GaSc2Te (space group #63)
functional: r2SCAN+rVV10
magnetic moment per formula unit: 0.00 μB

F6MnW (space group #148)
functional: GGA-PBE
magnetic moment per formula unit: 3.00 μB

VCo2Al (space group Fm-3m)
functional: GGA-PBEsol
magnetic moment per formula unit: 1.99 μB

O3-CrLiO2
functional: SOGGA11
remark: other calculations of this phase find no net moment
magnetic moment per formula unit: 3.0 μB

Cu2ZnSiO4 (space group Pc)
functional: r²SCAN
magnetic moment per formula unit: 0.00 μB

HfZr2O6 (space group Pbca)
functional: r²SCAN
magnetic moment per formula unit: 0.00 μB

CuAl2-type Ta2Ni (space group I4/mcm)
functional: r²SCAN
magnetic moment per formula unit: 0.00 μB

FeSi2U (space group #11)
functional: GGA-PBE
magnetic moment per formula unit: 1.74 μB

B4UW (space group #65)
functional: LDA
magnetic moment per formula unit: 0.00 μB

Sc3Ni5B2 (space group P4/mbm)
functional: r²SCAN
remark: the magnetic order is undecided
magnetic moment per formula unit: 0.79 μB

BiRb3 (space group #176)
functional: r²SCAN
magnetic moment per formula unit: 0.00 μB

BiCs3O3 (space group #198)
functional: r2SCAN+rVV10
magnetic moment per formula unit: 0.00 μB

BBe4N (space group #141)
functional: r²SCAN
magnetic moment per formula unit: 0.00 μB

CrHfMo2N4 (space group #156)
functional: SCAN
magnetic moment per formula unit: 0.00 μB

CdI2-type NiTe2
functional: optB88-vdW
magnetic moment per formula unit: 0.00 μB

CuMnRbS3 (space group #11)
functional: r²SCAN
magnetic moment per formula unit: 3.02 μB

Br4Pt (space group #217)
functional: r2SCAN+rVV10
magnetic moment per formula unit: 0.00 μB

Na3SbSe3 (space group #198)
functional: r²SCAN
magnetic moment per formula unit: 0.00 μB

N3PV (space group #38)
functional: r²SCAN
magnetic moment per formula unit: 0.9 μB

Cd(OH)Cl (space group P63mc)
functional: r2SCAN+D4
magnetic moment per formula unit: 0.00 μB

BrPdSe (space group #131)
functional: r²SCAN
magnetic moment per formula unit: 0.00 μB

mullite-type Bi2Ga4O9
functional: r²SCAN
magnetic moment per formula unit: 0.00 μB

HgMnSSe (space group #160)
functional: AM05
remark: doubtful: it relaxed to a cell whose proportions differ from the given one's by over 8%; another spin order may be lower
magnetic moment per formula unit: 2.68 μB

AlScSe5Zr (space group #12)
functional: r2SCAN+rVV10
magnetic moment per formula unit: 0.00 μB